DFT results

Calculations on Ni7Ti6 (space group I4/mmm) (wavelength: 633, thickness: 10) with r2SCAN meta-GGA yield a yellowness b* of -7, a chroma C* of 8, a share of sunlight that a flat surface absorbs of 44 %, a transmittance of daylight through a film 10 nm thick of 26 %, a width of the hyperbolic range of photon energy of 0.00 eV and a contrast of the reflectance between polarisations at 633 nm of 6 points.